First-principles data

Crystal	Space group	System	Method	Remark	Result	observed
wurtz-stannite CdCu2SiSe4	-	Se-site F (F_Se), Wyckoff position 4b at (0.23, 0.16, 0.64), most favourable chemical potential limit for the defect	r2SCAN with HSE06 band edges	further charges may be stable	defect formation energy E^f for a mid-gap Fermi level 1.54 eV	-
Ca5Ni3	I4/mcm	-	r2SCAN meta-GGA	-	plasma frequency ωp 1.97 eV; √⟨v_F²⟩ 2.44 ×10⁵ m/s; ρλ 35.3 ×10⁻¹⁶ Ω m²; smallest principal plasma frequency 1.84 eV; maximum plasma energy ħω_p 2.19 eV; ρ0λ along the best axis 28.7 ×10⁻¹⁶ Ω m²	-
BaFCl	P4/nmm, #129	-	GGA-PBEsol	without LO-TO splitting	ω_max(Γ) 283 1/cm	-
MgFr2H4	I4/mmm, #139	neutral H self-interstitial (H_i), 35 atoms/cell	GGA-PBEsol	-	net μ_spin per cell 1 μB	-
K2BeVSe4	Fddd	-	r2SCAN+rVV10	-	V 3d PDOS at EF (states/eV/V atom) 1.55; Se 4p PDOS at EF (states/eV/Se atom) 0.21	-
In2Ge2O7	Fd-3m	at 300 K	r2SCAN meta-GGA	-	cubic anharmonicity of the forces at classical thermal amplitudes as a percentage of the harmonic term 12; percentage of the inverse lifetime of heat-carrying phonons due to four-phonon collisions 16; percentage contribution of tunneling to thermal conductivity 35	-
AlRhRuZr	F-43m, #216	-	r2SCAN meta-GGA	-	4d-projected electron count per Zr site in the occupied bands 2.9; EF-referenced center of mass of the occupied Zr 4d partial DOS -3.24 eV; 4d-projected electron count per Ru site in the occupied bands 7.5; EF-referenced center of mass of the occupied Ru 4d partial DOS -2.52 eV; 4d-projected electron count per Rh site in the occupied bands 8.3; EF-referenced center of mass of the occupied Rh 4d partial DOS -3.33 eV	-
AlInBaF6	P3m1, #156	-	r2SCAN meta-GGA	-	formation energy -3.53 eV per atom	-
GaAs	-	Ga-site Cu (Cu_Ga)	DD-RSH-CAM	further charges may be stable	luminescence band width at 300 K for capture of a hole by the defect with charge -2 0.27 eV	-
Sr2AgAs2O8	C2/m, #12	-	r2SCAN meta-GGA	-	effective mass of electrons 3.60 m0	-
Zn4Pt2Pd5	C2/m, #12	-	r2SCAN meta-GGA	-	mean Bader charge on palladium atoms -0.23 e; mean Bader charge on platinum atoms -0.53 e; mean Bader charge on zinc atoms 0.56 e	-
CsK2PdO2	Pnnm	-	r2SCAN+rVV10	-	principal EFG component Vzz at the Cs site 17.3 ×10²¹ V/m²; electric field gradient asymmetry η at the cesium nucleus 0.20; abs(CQ) for Cs 1.44 MHz; position of the highest-frequency peak in the cesium NQR spectrum 0.307 MHz; principal EFG component Vzz at the K site 3.91 ×10²¹ V/m²; electric field gradient asymmetry η at the potassium nucleus 0.14	-
AlCu	P-6m2, #187	-	r2SCAN meta-GGA	-	G 61.3 GPa; modulus of elasticity in tension 158 GPa; Poisson's ratio σ 0.29; D_calc 5.66 g/cm3; bulk modulus of elasticity 125 GPa; A^U 0.20	AlCu (body-centred orthorhombic): Young's modulus 138 GPa; AlCu (body-centered orthorhombic): density 5.13 g/cm³
BiAgBaS3	P2_1/m, #11	temp. 300 K	r2SCAN+rVV10	-	lattice thermal conductivity along the a axis 0.79 W/(m·K); lattice thermal conductivity along the b axis 1.4 W/(m·K); κL along c 0.89 W/(m·K)	-
Zn6TiSc5	Cmmm, #65	-	r2SCAN meta-GGA	-	G 46.8 GPa; modulus of elasticity in tension 119 GPa; Poisson's ratio σ 0.27; D_calc 5.12 g/cm3; bulk modulus of elasticity 85.1 GPa; A^U 2.0	-
PtKRbS2	Imm2, #44	-	r2SCAN+rVV10	-	me* along a 0.39 m0; conduction-band effective mass along b 0.80 m0; electron effective mass me* along the c direction 16 m0	-